Simulation summary

r²SCAN+rVV10 gives C$_8$H$_6$Cl$_3$NO [Pc, no. 7] a unit cell volume (Z = 2) of 436.6 Å³ and a volume per atom of 11.49 Å³.
r2SCAN gives Sc$_3$PtGe$_3$ [C2/m, no. 12] a unit cell volume of 517.2 Å³ and a number of formula units Z of 4.
LDA gives defect chalcopyrite HgAl$_2$S$_4$ a unit cell volume of 299.4 Å³ and a number of formula units Z of 2.
r2SCAN predicts that SnGeO4 [Cmmm] has a volume of the conventional unit cell of 128.0 Å³ and a number of formula units Z of 2.
r2SCAN gives ZrTaWMo [Pm] a unit-cell volume of 70.51 Å³ and a number of formula units Z of 1.
PET-OMAD-S (machine-learned potential) predicts that NaTlTe$_2$ [P$\bar{6}$m2, no. 187] has a unit cell volume of 136.9 Å³ and a number of atoms in the cell of 4.
r²SCAN+rVV10 predicts that Pa$_5$Bi$_3$Sb [P6$_3$/mcm, no. 193] has a volume of the unit cell (18 atoms) of 486.4 Å³.
r2SCAN gives Nb$_2$PtS$_6$ [P$\bar{3}$m1, no. 164] a unit-cell volume of 186.3 Å³ and a number of atoms in the cell of 9.
PBE gives AgCuSnBi [Pmm2, no. 25] a unit cell volume of 184.8 Å³ and a number of formula units Z of 2.
PET-MAD-S 1.6 (machine-learned potential) predicts that In3P2As [Imm2] has a conventional cell volume of 319.2 Å³, a number of atoms in the cell of 12 and a volume per atom of 26.60 Å³.
RPBE gives chalcopyrite AgAlS2 [I-42d] a cell volume V (Z = 4) of 360.3 Å³.
r²SCAN+rVV10 predicts that Ru8Te13S3 [R3] has a unit cell volume (hexagonal axes) of 1493 Å³ and a number of formula units Z of 3.
PET-OMat-S (machine-learned potential) gives La3AuN3 (lanthanum gold nitride) [P4/mmm, no. 123] a unit cell volume of 130.0 Å³, a number of atoms in the cell of 7 and a volume per atom of 18.57 Å³.
BEEF-vdW gives Cs$_2$CrF$_2$I$_4$ [I4/mmm, no. 139] a unit cell volume (Z = 2) of 737.3 Å³.
r²SCAN+rVV10 gives PdICl [Pc, no. 7] a unit cell volume (Z = 2) of 161.0 Å³.
r2SCAN gives Ge$_3$Sb$_4$O$_{12}$ [I$\bar{4}$3d, no. 220] a cell volume (76 atoms) of 1175 Å³.
r2SCAN predicts that RbKZnO$_2$ [I4mm, no. 107] has a conventional cell volume (10 atoms) of 216.0 Å³.
r2SCAN predicts that chromic anhydride [Ama2, no. 40] has a cell volume V (Z = 4) of 235.5 Å³ and a volume per atom of 14.72 Å³.
TM gives MoSi [Pm-3m] a volume of the unit cell of 27.68 Å³ and a number of formula units Z of 1.
LDA gives AuIn2Pd2Sb [R-3m] a unit cell volume (hexagonal axes, 18 atoms) of 350.7 Å³.
r²SCAN+U predicts that Mg$_3$InV$_{16}$O$_{36}$ [I4, no. 79] has a volume of the conventional unit cell (112 atoms) of 1297 Å³ and a volume per atom of 11.58 Å³.
BEEF-vdW predicts that SnGeO$_3$ [R3m, no. 160] has a unit-cell volume (hexagonal axes, Z = 3) of 185.9 Å³ and a volume per atom of 12.39 Å³.
r2SCAN predicts that La$_2$NiGe [P2$_1$/m, no. 11] has a unit cell volume of 205.2 Å³ and a number of formula units Z of 2.
PET-OMat-S (machine-learned potential) predicts that Ni$_2$AuSn [Fm$\bar{3}$m, no. 225] has a unit-cell volume of 237.1 Å³ and a number of atoms in the cell of 16.
r2SCAN gives Nb$_3$Be$_2$ [P4/mbm, no. 127] a cell volume V (10 atoms) of 142.4 Å³.
PBEsol gives hexagonal cadmium(II) sulfide a unit cell volume (4 atoms) of 99.26 Å³.
EAM (force field) predicts that Ti$_2$TaMoCo$_{12}$ [Fmm2, no. 42] has a volume of the conventional unit cell of 793.5 Å³ and a number of atoms in the cell of 64.
MACE-MPA-0 (machine-learned potential) gives ScZr$_2$In$_3$ [Cmmm, no. 65] a unit-cell volume of 266.8 Å³, a number of atoms in the cell of 12 and a volume per atom of 22.23 Å³.
r2SCAN gives Ag2InGaS4 [I-4] a unit cell volume of 368.8 Å³ and a number of atoms in the cell of 16.
r2SCAN gives In$_2$Ga$_5$N$_6$Sb [R3m, no. 160] a volume of the conventional unit cell (hexagonal axes) of 628.5 Å³ and a number of atoms in the cell of 42.
PET-OMat-S (machine-learned potential) gives L10 ZnPt [P4/mmm, no. 123] a volume of the conventional unit cell (2 atoms) of 29.24 Å³.
r2SCAN predicts that SrCa$_2$B$_{18}$ [P4/mmm, no. 123] has a cell volume (21 atoms) of 215.0 Å³.